RbCdFeCl₅ [C2/c] by r²SCAN+U+rVV10 => energy above hull 51 meV/atom, density 3.22 g/cm³
YbNbO₄ [C2/c] by DFT (r2SCAN) => energy above hull 0.0 meV/atom, cohesive energy 6.57 eV/atom, density 7.67 g/cm³, formation energy with spin-orbit coupling -3.284 eV/atom
SrBi₄Fe₄TiO₁₅ [Cm] by r²SCAN+U => energy above hull 23 meV/atom, density 7.04 g/cm³, formation energy with spin-orbit coupling -1.826 eV/atom
K₃Mg₂CdF₉ [P-3m1] by DFT (r2SCAN) => energy above hull 10 meV/atom, cohesive energy 4.27 eV/atom, density 3.58 g/cm³
Li7AsN4 [P42/nmc] by DFT (r2SCAN) => energy above hull 0.0 meV/atom, cohesive energy 3.36 eV/atom, density 2.75 g/cm³
SrPb2PuO6 [C2/m] by DFT (r2SCAN) => energy above hull 61 meV/atom, cohesive energy 5.03 eV/atom, density 8.17 g/cm³, formation energy with spin-orbit coupling -2.249 eV/atom
LiTlSiF₆ [P312] by DFT (r2SCAN) => energy above hull 19 meV/atom, cohesive energy 4.62 eV/atom, density 4.47 g/cm³, formation energy with spin-orbit coupling -3.085 eV/atom
Rb₂NaIn₃Br₆ [C2/m] by r²SCAN+rVV10 => energy above hull 64 meV/atom, cohesive energy 2.91 eV/atom, density 4.00 g/cm³
Rb₅CmO₄ [Pmmn] by r²SCAN+rVV10 => energy above hull 0.0 meV/atom, cohesive energy 3.75 eV/atom, density 4.90 g/cm³, net moment 0.00 μB per formula unit, formation energy with spin-orbit coupling -1.789 eV/atom
Nb3SI4Br3 [P3m1] by r²SCAN+rVV10 => energy above hull 0.0 meV/atom, cohesive energy 4.02 eV/atom, density 5.57 g/cm³, formation energy with spin-orbit coupling -0.952 eV/atom
NaCu2TaS4 [Ama2] by DFT (r2SCAN) => energy above hull 28 meV/atom, cohesive energy 4.48 eV/atom, density 3.96 g/cm³, formation energy with spin-orbit coupling -0.902 eV/atom
CuMgF₅ [P2₁/c] by DFT (r2SCAN) => energy above hull 61 meV/atom, cohesive energy 3.96 eV/atom, density 3.81 g/cm³